Computed values

La3Os in Pnma
functional: r2SCAN
mean atoms-in-molecules (AIM) basin volume for La: 30.4 Å^3
mean atoms-in-molecules (AIM) basin volume for Os: 34.2 Å^3

Cs2S3 in Cmc21
functional: r2SCAN+rVV10
mean atoms-in-molecules (AIM) basin volume for Cs: 37.6 Å^3
mean atoms-in-molecules (AIM) basin volume for S: 30.5 Å^3

SnCuDy3Se7 in P6_3, no. 173
functional: r2SCAN
mean atoms-in-molecules (AIM) basin volume for Dy: 16.9 Å^3
mean atoms-in-molecules (AIM) basin volume for Cu: 15.0 Å^3
mean atoms-in-molecules (AIM) basin volume for Sn: 18.5 Å^3
mean atoms-in-molecules (AIM) basin volume for Se: 29.6 Å^3

Cs4Ag3NpBr12 in Im-3m
functional: r2SCAN+U
mean atoms-in-molecules (AIM) basin volume for Cs: 40.5 Å^3
mean atoms-in-molecules (AIM) basin volume for Ag: 19.1 Å^3
mean atoms-in-molecules (AIM) basin volume for Np: 19.1 Å^3
mean atoms-in-molecules (AIM) basin volume for Br: 38.1 Å^3